Computed values

When UIrGa₅ (P4/mmm) is calculated with r²SCAN, the reflectance at 450 nm is 46 %, the reflectance at 550 nm is 50 %, the reflectance at 633 nm is 55 % and the reflectance at 650 nm is 55 %. We ran r2SCAN+rVV10 on KAgSbSe3 (P21/m) and found that its reflectance at 450 nm is 34 %, its reflectance at 550 nm is 27 %, its reflectance at 633 nm is 22 % and its reflectance at 650 nm is 22 %. When Sc₂PdGa₂ (C2/m) is calculated with r²SCAN, the reflectance at 450 nm is 42 %, the reflectance at 550 nm is 50 %, the reflectance at 633 nm is 53 % and the reflectance at 650 nm is 54 %. When Sc₄CBi₂ (I4/mmm) is calculated with r²SCAN, the reflectance at 450 nm is 40 %, the reflectance at 550 nm is 35 %, the reflectance at 633 nm is 34 % and the reflectance at 650 nm is 33 %. We ran r²SCAN on CaNi₄Ge (Cmmm) and found that its reflectance at 450 nm is 55 %, its reflectance at 550 nm is 61 %, its reflectance at 633 nm is 64 % and its reflectance at 650 nm is 64 %. When tau-boride Ti₃Ni₂₀B₆ is calculated with r²SCAN, the reflectance at 450 nm is 57 %, the reflectance at 550 nm is 57 %, the reflectance at 633 nm is 63 % and the reflectance at 650 nm is 63 %. When CaMg₃Ni (Cmmm) is calculated with r²SCAN, the reflectance at 450 nm is 67 %, the reflectance at 550 nm is 68 %, the reflectance at 633 nm is 69 % and the reflectance at 650 nm is 68 %. When Sc2HfCu3 (Cmmm) is calculated with r²SCAN, the reflectance at 450 nm is 33 %, the reflectance at 550 nm is 40 %, the reflectance at 633 nm is 47 % and the reflectance at 650 nm is 48 %.